Q: What does r2SCAN+rVV10 with HSE06 band edges give for a vertical BN/WSSe heterostructure of monolayers?
A: The conduction-band offset (BN minus WSSe) is 2.26 eV.